{"formula": "RhSbS3", "sg": "#11", "xc": "DFT-LDA", "cell volume V (10 atoms) [Å³]": 195.2}
{"formula": "AlGe5Bi2", "sg": "#6", "xc": "r2SCAN+rVV10", "cell volume V [Å³]": 2053, "number of formula units Z": 10, "volume per atom [Å³]": 25.66}
{"formula": "GeSi4H2Br", "sg": "C2/m", "xc": "r2SCAN+rVV10", "cell volume V (Z = 4) [Å³]": 682.2, "volume per atom [Å³]": 21.32}
{"formula": "Na2CeSbS4", "sg": "#10", "xc": "r2SCAN meta-GGA", "cell volume V (Z = 1) [Å³]": 191.0}
{"formula": "InAlO3", "sg": "R3m", "xc": "DFT-LDA", "cell volume V (hexagonal axes) [Å³]": 160.1, "number of formula units Z": 3}
{"formula": "calcium indium germanide (CaInGe)", "sg": "#12", "xc": "r2SCAN meta-GGA", "cell volume V (Z = 4) [Å³]": 294.1, "volume per atom [Å³]": 24.51}
{"formula": "Sb4Se3", "sg": "#166", "xc": "r2SCAN+rVV10", "cell volume V (hexagonal axes) [Å³]": 597.0, "number of formula units Z": 3}
{"formula": "Ge2SSe", "sg": "P21/m", "xc": "optB86b-vdW", "cell volume V [Å³]": 176.4, "number of atoms in the cell": 8}
{"formula": "Zn(SH)2", "sg": "#43", "xc": "r2SCAN meta-GGA", "cell volume V [Å³]": 673.2, "number of formula units Z": 8, "volume per atom [Å³]": 16.83}
{"formula": "TaTi2S5Se", "sg": "P3m1", "xc": "BEEF-vdW", "remark": "doubtful: it relaxed to a cell whose proportions differ from the given one's by over 8%", "cell volume V (9 atoms) [Å³]": 194.3, "volume per atom [Å³]": 21.59}
{"formula": "intermetallic EuYIn", "sg": "#194", "xc": "r2SCAN meta-GGA", "cell volume V [Å³]": 180.8, "number of atoms in the cell": 6}
{"formula": "Re2S3Te", "sg": "#44", "xc": "PBE+D3(BJ)", "cell volume V [Å³]": 444.4, "number of atoms in the cell": 24}
{"formula": "BaHSI", "sg": "#186", "xc": "SevenNet-0 (machine-learned potential)", "cell volume V [Å³]": 277.8, "number of atoms in the cell": 8}
{"formula": "MgCd2SeTe2", "sg": "#156", "xc": "DFT (PBE)", "cell volume V (Z = 1) [Å³]": 199.8, "volume per atom [Å³]": 33.30}
{"formula": "intermetallic Mn2CoPd", "sg": "#123", "xc": "PET-OMat-S (machine-learned potential)", "cell volume V [Å³]": 54.20, "number of formula units Z": 1, "volume per atom [Å³]": 13.55}
{"formula": "YNbSi", "sg": "P4/nmm", "xc": "PET-MAD-S 1.6 (machine-learned potential)", "cell volume V (Z = 2) [Å³]": 124.3}
{"formula": "Sc4AsS3", "sg": "R-3m", "xc": "r2SCAN+rVV10", "cell volume V (hexagonal axes) [Å³]": 437.0, "number of formula units Z": 3}
{"formula": "platinum diantimonide", "sg": "#225", "xc": "r2SCAN meta-GGA", "cell volume V (Z = 4) [Å³]": 287.2}
{"formula": "TmAgTe2", "sg": "P-3m1", "xc": "r2SCAN+rVV10", "cell volume V [Å³]": 111.4, "number of atoms in the cell": 4}
{"formula": "tantalum aluminum carbide (Ta5Al2C3)", "sg": "#166", "xc": "r2SCAN meta-GGA", "cell volume V (hexagonal axes, Z = 3) [Å³]": 410.1}
{"formula": "cerium indium gallium iodide (CeIn2GaI6)", "sg": "#146", "xc": "r2SCAN+U", "cell volume V (hexagonal axes) [Å³]": 1377, "number of atoms in the cell": 30}
{"formula": "barium palladium hydride (BaPdH4)", "sg": "#71", "xc": "r2SCAN+rVV10", "cell volume V (12 atoms) [Å³]": 168.0, "volume per atom [Å³]": 14.00}
{"formula": "lithium tin arsenide (LiSn2As2)", "sg": "#166", "xc": "CHGNet 0.3.0 (machine-learned potential)", "cell volume V (hexagonal axes) [Å³]": 376.8, "number of formula units Z": 3}
{"formula": "Ta3NbS10", "sg": "P4mm", "xc": "DFT (PBE)", "cell volume V [Å³]": 482.4, "number of formula units Z": 1}